Simulation summary

When La2FeNi3As4 [P-4m2] is calculated with r2SCAN, the minimum nickel–arsenic bond distance d_min is 2.38 Å, the minimum iron–arsenic bond distance d_min is 2.47 Å and the minimum lanthanum–arsenic bond distance d_min is 3.17 Å.
When MnCoAs2 [P-3m1] is calculated with r2SCAN, the real part of the relative permittivity at 633 nm is -0.99 and the imaginary part of the dielectric function at 633 nm is 21.